[r2SCAN+rVV10] rhombohedral O6Sc2SnTi (space group R-3, No. 148): formation energy = -3.18 eV per atom
[r2SCAN-L] monoclinic SbSe3Te2 (space group Pm, No. 6): formation energy = -0.03 eV per atom
[optB88-vdW] tetragonal Al3FePd2 (space group P4/mmm, No. 123) (remark: doubtful: it includes the strain energy of another functional's geometry): formation energy = -0.66 eV per atom
[r2SCAN] Ba3GaSn2O9 (space group P-3m1): formation energy = -2.35 eV per atom
[r2SCAN] orthorhombic BaO5RuSn (space group Pbam, No. 55): formation energy = -1.84 eV per atom
[MACE-MPA-0 (machine-learned potential)] monoclinic HfNb3S8 (space group C2/m, No. 12) (remark: doubtful: it includes the strain energy of another functional's geometry): formation energy = -1.10 eV per atom
[PBEsol] orthorhombic FeHfNiZr (space group Amm2, No. 38): formation energy = -0.33 eV per atom
[rev-vdW-DF2] monoclinic Mo3S4Se4W (space group Cm, No. 8) (remark: doubtful: it includes the strain energy of another functional's geometry): formation energy = -0.83 eV per atom
[r2SCAN+U] tetragonal CrCuO6Ta (space group P42nm, No. 102): formation energy = -2.02 eV per atom
[r2SCAN] triclinic AlO6PtSr2 (space group P-1, No. 2): formation energy = -2.33 eV per atom
[MACE-MPA-0 (machine-learned potential)] tetragonal As3CsZn4 (space group P4/mmm, No. 123): formation energy = -0.31 eV per atom
[r2SCAN] orthorhombic HO2Yb (space group Pnma, No. 62): formation energy = -2.56 eV per atom
[vdW-DF2] PdCuSc2 (space group Fm-3m): formation energy = -0.63 eV per atom
[r2SCAN+rVV10] CeYO2Br2 (space group P4mm): formation energy = -3.23 eV per atom
[MS-PBEl] rhombohedral Cs2N2S (space group R-3m, No. 166): formation energy = -0.57 eV per atom
[r2SCAN] orthorhombic Co4Cu9Zr11 (space group Cmmm, No. 65): formation energy = -0.16 eV per atom